* Mg2InPN4 (space group Pmn21): EV93 average electronic part of the relative permittivity 4.775, long-wavelength index of refraction (isotropic average) 2.185